DFT results

When Sc2CSe in P63/mmc is calculated with r²SCAN, the field gradient Vzz (Se) is 5.50 ×10²¹ V/m² and the field gradient's asymmetry (Se) is 0.00.

We ran r²SCAN on FePZr in Pnma and found that its field gradient Vzz (Zr) is -1.83 ×10²¹ V/m², its field gradient's asymmetry (Zr) is 0.33, its quadrupole coupling size (Zr) is 7.80 MHz, its highest NQR line (Zr) is 2.29 MHz, its field gradient Vzz (Fe) is -0.57 ×10²¹ V/m² and its field gradient's asymmetry (Fe) is 0.78.

We ran r2SCAN+rVV10 on Cd2Cl9K3Mg in P-3m1 and found that its field gradient Vzz (Mg) is 0.042 ×10²¹ V/m², its field gradient's asymmetry (Mg) is 0.00, its quadrupole coupling size (Mg) is 0.202 MHz, its highest NQR line (Mg) is 0.061 MHz, its field gradient Vzz (Cd) is -0.145 ×10²¹ V/m² and its field gradient's asymmetry (Cd) is 0.00.

When MgO6PtTe in P-31c is calculated with r²SCAN, the field gradient Vzz (O) is -14.8 ×10²¹ V/m², the field gradient's asymmetry (O) is 0.40, the quadrupole coupling size (O) is 9.15 MHz and the highest NQR line (O) is 2.66 MHz.

When AsGaGeSe in P3m1 is calculated with r2SCAN+rVV10, the field gradient Vzz (Se) is -11.9 ×10²¹ V/m² and the field gradient's asymmetry (Se) is 0.00.

When As2Ba6SSe in P2_1/c is calculated with r2SCAN+rVV10, the field gradient Vzz (S) is -1.16 ×10²¹ V/m², the field gradient's asymmetry (S) is 0.83, the quadrupole coupling size (S) is 1.94 MHz and the highest NQR line (S) is 1.08 MHz.

When Cl6Tl3Y in C2 is calculated with r2SCAN+rVV10, the field gradient Vzz (Y) is 0.77 ×10²¹ V/m² and the field gradient's asymmetry (Y) is 0.90.

When BrFHLa in R-3m is calculated with r2SCAN+rVV10, the field gradient Vzz (La) is 5.11 ×10²¹ V/m², the field gradient's asymmetry (La) is 0.00, the quadrupole coupling size (La) is 25.4 MHz, the highest NQR line (La) is 5.45 MHz, the field gradient Vzz (H) is -0.42 ×10²¹ V/m² and the field gradient's asymmetry (H) is 0.00.

When O6Ru2Yb in P-31m is calculated with r²SCAN, the field gradient Vzz (Ru) is -3.01 ×10²¹ V/m², the field gradient's asymmetry (Ru) is 0.27, the quadrupole coupling size (Ru) is 33.5 MHz, the highest NQR line (Ru) is 9.90 MHz, the field gradient Vzz (O) is -6.11 ×10²¹ V/m² and the field gradient's asymmetry (O) is 0.38.

We ran r²SCAN on NiGa2S4 (nickel gallium sulfide) in C2 and found that its field gradient Vzz (Ni) is 6.69 ×10²¹ V/m², its field gradient's asymmetry (Ni) is 0.69, its quadrupole coupling size (Ni) is 26.2 MHz, its highest NQR line (Ni) is 14.1 MHz, its field gradient Vzz (Ga) is -0.60 ×10²¹ V/m² and its field gradient's asymmetry (Ga) is 0.84.

We ran r2SCAN+rVV10 on Pb2PoS in R-3m and found that its field gradient Vzz (Pb) is -1.28 ×10²¹ V/m², its field gradient's asymmetry (Pb) is 0.00, its field gradient Vzz (Po) is 19.5 ×10²¹ V/m², its field gradient's asymmetry (Po) is 0.00, its field gradient Vzz (S) is -2.70 ×10²¹ V/m² and its field gradient's asymmetry (S) is 0.00.

When Ga5P3STe2 in Pmm2 is calculated with r²SCAN, the field gradient Vzz (Te) is -23.7 ×10²¹ V/m², the field gradient's asymmetry (Te) is 0.45, the field gradient Vzz (S) is -14.3 ×10²¹ V/m², the field gradient's asymmetry (S) is 0.85, the quadrupole coupling size (S) is 24.0 MHz and the highest NQR line (S) is 13.4 MHz.

When C15H17NO2 in P-1 is calculated with r2SCAN+rVV10, the field gradient Vzz (N) is -5.42 ×10²¹ V/m², the field gradient's asymmetry (N) is 0.16, the quadrupole coupling size (N) is 2.68 MHz and the highest NQR line (N) is 2.12 MHz.

We ran r²SCAN on In5Sb in Cmmm and found that its field gradient Vzz (Sb) is 16.6 ×10²¹ V/m², its field gradient's asymmetry (Sb) is 0.54, its quadrupole coupling size (Sb) is 218 MHz and its highest NQR line (Sb) is 62.1 MHz.

When Cd3Gd in P6_3/mmc is calculated with r²SCAN, the field gradient Vzz (Gd) is 5.81 ×10²¹ V/m², the field gradient's asymmetry (Gd) is 0.00, the quadrupole coupling size (Gd) is 179 MHz, the highest NQR line (Gd) is 89.3 MHz, the field gradient Vzz (Cd) is 5.83 ×10²¹ V/m² and the field gradient's asymmetry (Cd) is 0.93.

We ran r²SCAN on NaMgIn(SO4)3 in R3c and found that its field gradient Vzz (Na) is -0.83 ×10²¹ V/m², its field gradient's asymmetry (Na) is 0.00, its quadrupole coupling size (Na) is 2.09 MHz, its highest NQR line (Na) is 1.05 MHz, its field gradient Vzz (Mg) is -0.127 ×10²¹ V/m² and its field gradient's asymmetry (Mg) is 0.00.